Ti4V2In5 in P2/m / r²SCAN / 3d-projected local density of states at the Fermi level per eV per titanium atom 0.56 / 3d-projected local density of states at the Fermi level per eV per vanadium atom 0.34 / 5s-projected local density of states at the Fermi level per eV per indium atom 0.014 / 5p-projected local density of states at the Fermi level per eV per indium atom 0.14
MgIn9Ga2 in P4/mmm / r²SCAN / 5s-projected local density of states at the Fermi level per eV per indium atom 0.12 / 5p-projected local density of states at the Fermi level per eV per indium atom 0.26 / 4s-projected local density of states at the Fermi level per eV per gallium atom 0.11 / 4p-projected local density of states at the Fermi level per eV per gallium atom 0.27
MnZnB in Cmcm / r²SCAN / 3d-projected local density of states at the Fermi level per eV per manganese atom 0.63 / 3d-projected local density of states at the Fermi level per eV per zinc atom 0.012 / 2p-projected local density of states at the Fermi level per eV per boron atom 0.14
La2Ir4SnAs3 in P-4m2 / r²SCAN / 4p-projected local density of states at the Fermi level per eV per arsenic atom 0.31
La3Ir2Al4 in C2/m / r²SCAN / 5d-projected local density of states at the Fermi level per eV per lanthanum atom 0.94 / 4f-projected local density of states at the Fermi level per eV per lanthanum atom 0.077 / 5d-projected local density of states at the Fermi level per eV per iridium atom 0.32 / 3p-projected local density of states at the Fermi level per eV per aluminum atom 0.33
YNiO3 in R-3c / r2SCAN+U / 4d-projected local density of states at the Fermi level per eV per yttrium atom 0.011 / 3d-projected local density of states at the Fermi level per eV per nickel atom 0.17 / 2p-projected local density of states at the Fermi level per eV per oxygen atom 0.12
HfPdPtAu in I-4m2 / r²SCAN / 5d-projected local density of states at the Fermi level per eV per hafnium atom 0.50 / 4d-projected local density of states at the Fermi level per eV per palladium atom 0.085 / 5d-projected local density of states at the Fermi level per eV per platinum atom 0.10 / 5d-projected local density of states at the Fermi level per eV per gold atom 0.068
Nb2VMo2 in R-3m / r²SCAN / 4d-projected local density of states at the Fermi level per eV per niobium atom 0.58 / 3d-projected local density of states at the Fermi level per eV per vanadium atom 1.00 / 4d-projected local density of states at the Fermi level per eV per molybdenum atom 0.35